cubic Sc3InO (space group Pm-3m), (100) surface | r2SCAN+rVV10 | surface energy 1.42 J/m2
orthorhombic RbGeBr3 (rubidium germanium bromide) (space group Pna21), n-type carriers | r2SCAN + spin-orbit coupling | highest power factor over relaxation time (with a coefficient of at least 100 microvolt per K, 300 K) 12 ×10¹⁰ W/(m K² s)
monoclinic TiNbGaC (space group Pm) | MVS | density of states within about 0.2 eV of the Fermi level 0.408 states/eV per atom
tetragonal AgMg2AlSe4 (space group I-42m) | r2SCAN | refractive indices for light polarised (across c) 2.269 | refractive indices for light polarised (along c) 2.211
pyrite-type CdSe2 | strained cells' stresses (r2SCAN) | longitudinal modulus, as AMSET was given it 85 GPa
triclinic Gd3TaO7 (space group P-1) | r2SCAN | magnetic moment 0.00 μB/atom
amorphous As30Ge24Te46 | r2SCAN+rVV10 (remark: a learned potential made the glass; this method failed its lab check; its conductivities tend to be low) | Allen-Feldman thermal conductivity at 300 K 0.132 W/(m K) | thermal diffusivity at 300 K 0.105 mm²/s
BaSr3S4 (space group Cmmm), at 600 K | r2SCAN+rVV10 | lattice thermal conductivity 3.3 W/(m K) | isotopically pure lattice thermal conductivity 3.3 W/(m K) | lattice thermal conductivity in 100 nm grains 2.1 W/(m K) | lattice thermal diffusivity 2.3 mm²/s | isochoric heat capacity 1.43 MJ/(m³ K) | heat capacity weighted anharmonic linewidth percent of frequency 3.6
tetragonal Ag4Au5Sn (space group P4/mmm) | r2SCAN | resistivity times mean free path along worst axis 12.7 ×10⁻¹⁶ Ω m²
hexagonal TiNi3 (space group P63/mmc) | r2SCAN | states at the Fermi level 0.28 per eV per atom
tetragonal SrZnCl4 (space group I41/a) | r2SCAN and r2SCAN+rVV10 | electronic permittivity 3.03 | ionic permittivity 4.95 | refractive index 1.74 | birefringence 0.021 | reflectance below the gap 0.073 | electronic polarisability 14.4 Å³ per formula unit
Tl5At2F3 (space group C2/m) | r2SCAN shifted to the HSE06 gap + spin-orbit coupling | refractive index at 589 nm (at 41° from c) 3.13 | refractive index at 589 nm (along b) 3.40 | refractive index at 589 nm (at 45° from a) 3.55